Computed values

Q: What does DFT-r2SCAN give for Mg₂FePt₅ (Pbam)?
A: The volume of the unit cell (Z = 2) is 239.4 Å³ and the volume per atom is 14.96 Å³.

Task: estimate the HSE06+D3 result for Sb₄S₃Se₂Te (P3m1).
Answer: volume of the unit cell 268.9 Å³ and number of atoms in the cell 10

Q: What does DFT-r2SCAN give for Zr₆MnSn₂ (P6̄2m)?
A: The volume of the unit cell is 193.4 Å³ and the number of formula units Z is 1.

Q: What does r2SCAN+D4 give for GeNF (R3̄m)?
A: The volume of the unit cell (hexagonal axes) is 233.5 Å³ and the number of atoms in the cell is 18.

Task: estimate the DFT-PBEsol result for FeTaO₂Se₂ (P2/m).
Answer: volume of the unit cell 93.88 Å³ and number of atoms in the cell 6

Q: What does rigid-ion Morse (force field) give for SrCaO₂ (P6̄m2)?
A: The volume of the unit cell (4 atoms) is 61.37 Å³ and the volume per atom is 15.34 Å³.

Task: estimate the SevenNet-0 (machine-learned potential) result for CoZnOS (P3m1).
Answer: volume of the unit cell (4 atoms) 61.34 Å³ and volume per atom 15.34 Å³

Task: estimate the DFT-PBE result for TaGe2 (P6222).
Answer: volume of the unit cell 148.9 Å³, number of formula units Z 3 and volume per atom 16.55 Å³

Task: estimate the r2SCAN+rVV10 result for CsRb2Ag2Cl7 (I4/mmm).
Answer: volume of the unit cell 674.6 Å³ and number of atoms in the cell 24

Q: What does DFT-PBEsol give for Ge3Sn4 (R3c)?
A: The volume of the unit cell (hexagonal axes) is 1044 Å³ and the number of formula units Z is 6.

Task: estimate the DFT-r2SCAN result for RbSr2Nb3O10 (P4/mmm).
Answer: volume of the unit cell 235.8 Å³ and number of atoms in the cell 16

Q: What does DFT-r2SCAN give for TlAc(PO₄)₂ (R3̄)?
A: The volume of the unit cell (hexagonal axes, 36 atoms) is 453.6 Å³ and the volume per atom is 12.60 Å³.